DFT results

FrLaO2 (P3121) was studied in HSE06, where its net moment equals 0.0 μB per atom. Within PET-OMat-S (machine-learned potential), Ti2ZrHfN4 (No. 123) is found to have an energy of formation of -1.8 eV per atom. AlNaSiS4 (No. 23) was studied in r2SCAN, where its largest coupling of a longitudinal thickness vibration equals 2.3 %, its largest longitudinal piezoelectric strain coefficient equals 10.4 pC/N, its largest longitudinal piezoelectric stress coefficient equals 0.27 C/m², its largest transverse coefficient e31,f of a clamped film equals 0.41 C/m², its largest longitudinal piezoelectric voltage coefficient equals 123.3 mV m/N and its largest harvesting figure e31,f²/ε equals 2.2 GPa. Experiment gives unstrained Cs2TeI6 (Fm-3m) an optical gap of 1.59 eV (approximate, UV-visible diffuse reflectance). Within optB86b-vdW, vacancy-ordered double perovskite cesium tellurium iodide (+2.4% equibiaxial strain in (001), other strain components zero) is found to have a computed band gap of 1.3 eV. Within r2SCAN+rVV10, SnBa3Si2O9 (No. 15) is found to have a density of 4.55 g/cm³, an energy above competing phases of 114 meV/atom and a cohesive energy of 5.96 eV/atom. Within PBE, Co4Fe3Mn2B2 (No. 65) is found to have a volume of 10 Å³ per atom. Within PBEsol, AuAg2Pd (P-6m2) (on the lattice of AuAg2In) is found to have a resistivity at 300 K of 6 μΩ cm. Ge2BiSbTe5 (010) (No. 8) (12.3 Å thick) was studied in PBEsol (remark: doubtful: it includes the strain energy of another functional's geometry), where its surface energy equals 0.3 J/m².